DFT results

Crystal; Symmetry; Theory; Energy above the ground-state hull [meV per atom]; Crystal binding energy relative to isolated atoms [eV/atom]; Crystallographic density D_x [g/cm3]
C11H16O2S5; #4; r²SCAN+rVV10; 176; 4.34; 1.57